Simulation summary

compound  symmetry  case  method  remark  result
Ca2O10Si2SnTi  P-1, triclinic  point defect F_O, 2i Wyckoff site with reduced coordinates (0.27, 0.39, 0.6)  DD-RSH-CAM  further charges may be stable  (+/0) defect level above the top of the valence band 4.86 eV; (+/0) defect level below the bottom of the conduction band 2.23 eV
Al4O7Sn  Pmn21, orthorhombic  calculated at 300 K  r²SCAN  -  lattice thermal conductivity κ_L 8.0 W m⁻¹ K⁻¹; lattice thermal conductivity κ_l in the absence of isotopic disorder 8.1 W m⁻¹ K⁻¹; phonon thermal conductivity κ_ph in grains of size 100 nm 4.5 W m⁻¹ K⁻¹; thermal diffusivity α (lattice only) 3.9 mm²/s; heat capacity at constant volume (C_v) 2.06 MJ/(m³ K); heat-capacity-weighted anharmonic phonon linewidth as a percentage of frequency 1.0